| crystal | space group | functional | remark | result |
|---|---|---|---|---|
| CdGaAsS | R3m | r2SCAN meta-GGA | - | elastic constant C11 111 GPa; elastic constant C12 41.7 GPa; elastic constant C13 38.8 GPa; elastic constant C33 132 GPa; elastic constant C44 25.5 GPa; elastic constant C14 -9.6 GPa |
| Tm2CoGe2 | C2/m | r2SCAN meta-GGA | - | elastic constant C44 68.6 GPa; elastic constant C55 63.0 GPa; elastic constant C66 65.9 GPa; elastic constant C15 -5.2 GPa; elastic constant C25 10.3 GPa; elastic constant C35 7.0 GPa |
| Na₅Zr₂F₁₃ | C2/m | r2SCAN meta-GGA | - | elastic constant C11 83.6 GPa; elastic constant C12 28.0 GPa; elastic constant C13 36.9 GPa; elastic constant C22 99.9 GPa; elastic constant C23 26.4 GPa; elastic constant C33 98.1 GPa |
| In3Sn2Bi2 | Immm | r²SCAN+rVV10 | elastically unstable | elastic constant C44 -1.1 GPa; elastic constant C55 -8.4 GPa; elastic constant C66 8.7 GPa |
| ScCoGe | P6̄2m | r2SCAN meta-GGA | - | elastic constant C11 200 GPa; elastic constant C12 54.4 GPa; elastic constant C13 91.0 GPa; elastic constant C33 179 GPa; elastic constant C44 104 GPa |
| Bi₂AlSe₂BrCl₄ | P1̄ | r²SCAN+rVV10 | - | elastic constant C24 2.0 GPa; elastic constant C25 -1.5 GPa; elastic constant C26 -2.9 GPa; elastic constant C34 1.9 GPa; elastic constant C35 -4.7 GPa; elastic constant C36 -0.1 GPa |
| AuTi₅N₄ | R3̄m | r2SCAN meta-GGA | - | elastic constant C11 425 GPa; elastic constant C12 123 GPa; elastic constant C13 167 GPa; elastic constant C33 392 GPa; elastic constant C44 117 GPa; elastic constant C14 28.5 GPa |
| BaPtS₆ | P1̄ | r²SCAN+rVV10 | - | elastic constant C11 84.0 GPa; elastic constant C12 9.3 GPa; elastic constant C13 11.6 GPa; elastic constant C22 57.6 GPa; elastic constant C23 10.4 GPa; elastic constant C33 38.3 GPa |
| TaNb₂Au | Cmmm | r2SCAN meta-GGA | - | elastic constant C44 43.5 GPa; elastic constant C55 93.4 GPa; elastic constant C66 51.8 GPa |
| Sb₃Se₂ | R3̄m | r²SCAN+rVV10 | elastically unstable | elastic constant C11 71.4 GPa; elastic constant C12 41.4 GPa; elastic constant C13 34.6 GPa; elastic constant C33 59.0 GPa; elastic constant C44 -6.7 GPa; elastic constant C14 2.0 GPa |
| Y₃AuO₆ | P1̄ | r2SCAN meta-GGA | - | elastic constant C24 -10.8 GPa; elastic constant C25 -12.8 GPa; elastic constant C26 14.3 GPa; elastic constant C34 -4.2 GPa; elastic constant C35 -28.4 GPa; elastic constant C36 -2.2 GPa |
| MgAl₂B₂₈ | P1 | r2SCAN meta-GGA | - | elastic constant C45 4.3 GPa; elastic constant C46 9.1 GPa; elastic constant C56 26.0 GPa |
| CaFeSi | P4/nmm | r2SCAN meta-GGA | - | elastic constant C11 139 GPa; elastic constant C12 22.2 GPa; elastic constant C13 42.9 GPa; elastic constant C33 82.6 GPa; elastic constant C44 42.5 GPa; elastic constant C66 59.8 GPa |
| Cr(BF4)2 | C2/c | r²SCAN+U | - | elastic constant C46 2.8 GPa |
| Ca₂NiPtN | P4/mmm | r2SCAN meta-GGA | - | elastic constant C11 153 GPa; elastic constant C12 39.6 GPa; elastic constant C13 49.2 GPa; elastic constant C33 294 GPa; elastic constant C44 34.8 GPa; elastic constant C66 47.2 GPa |
| AgPSe2 | P212121 | r²SCAN+rVV10 | - | elastic constant C44 11.8 GPa; elastic constant C55 9.6 GPa; elastic constant C66 7.2 GPa |
| LaZnC | C2/m | r2SCAN meta-GGA | - | elastic constant C44 29.7 GPa; elastic constant C55 33.6 GPa; elastic constant C66 4.8 GPa; elastic constant C15 6.6 GPa; elastic constant C25 2.0 GPa; elastic constant C35 4.8 GPa |
| Nb₄Ir₅Sb₅ | I4̄ | r2SCAN meta-GGA | - | elastic constant C11 246 GPa; elastic constant C12 123 GPa; elastic constant C13 129 GPa; elastic constant C33 249 GPa; elastic constant C44 77.1 GPa; elastic constant C66 66.2 GPa |
| ThRuH₆ | R3̄m | r2SCAN meta-GGA | - | elastic constant C11 223 GPa; elastic constant C12 63.7 GPa; elastic constant C13 59.3 GPa; elastic constant C33 150 GPa; elastic constant C44 47.6 GPa; elastic constant C14 8.1 GPa |
| Hf3TiN2 | Amm2 | r2SCAN meta-GGA | elastically unstable | elastic constant C44 -4.6 GPa; elastic constant C55 142 GPa; elastic constant C66 155 GPa |
| La₄IrGa₁₂ | Im3̄m | r2SCAN meta-GGA | - | elastic constant C11 149 GPa; elastic constant C12 42.7 GPa; elastic constant C44 55.4 GPa |
| C7H5CuN6S | P21/c | r²SCAN+rVV10 | - | elastic constant C11 51.8 GPa; elastic constant C12 28.1 GPa; elastic constant C13 20.3 GPa; elastic constant C22 51.4 GPa; elastic constant C23 20.0 GPa; elastic constant C33 18.7 GPa |
| Ca₂Pt₂InSn₃ | Cm | r2SCAN meta-GGA | - | elastic constant C44 63.0 GPa; elastic constant C55 34.9 GPa; elastic constant C66 32.5 GPa; elastic constant C15 2.2 GPa; elastic constant C25 1.6 GPa; elastic constant C35 0.4 GPa |
| SrBi₆V₄O₂₀ | P1̄ | r2SCAN meta-GGA | - | elastic constant C11 112 GPa; elastic constant C12 13.9 GPa; elastic constant C13 35.5 GPa; elastic constant C22 104 GPa; elastic constant C23 40.1 GPa; elastic constant C33 72.9 GPa |